| formula | space group | system | functional | calculated E_gap at the surface [eV] |
|---|---|---|---|---|
| Ba4Nb2O9 | P63/m | (10-14) surface, ending in 3 O over NbO2 | r2SCAN | 2.85 |
| monoclinic AgCuTiTe3 | C2/m, #12 | (010) slab, AgCuTiTe3 termination above AgCuTiTe3 | r2SCAN+rVV10 | 0.00 |
| tetragonal Li5La5Si4N12 | P-4b2, #117 | (110) slab, a half layer of La4N4 termination above N | r2SCAN | 2.16 |
| trigonal Nb3Cl8 | P-3m1, #164 | (0001) slab, Cl termination above 3 Cl | r2SCAN+rVV10 | 0.50 |